triclinic RuP₃ (P1̄) / DFT-r2SCAN / frequency of the strongest IR mode 311 cm-1 / absolute infrared intensity of the most intense band 411 km/mol / total infrared intensity 1812 km/mol / maximum polar-mode LO frequency ωLO 508 cm-1